Calculated properties

r2SCAN run on Zn6Ga2Al (C2/m) finished: width of the hyperbolic region = 0.00 eV, average imaginary part of the interband relative permittivity (800–2500 nm) = 73
r2SCAN run on ScHf4Se8 (R-3m, no. 166) finished: maximum ρλ over the transport axes = 49.5 ×10⁻¹⁶ Ω m²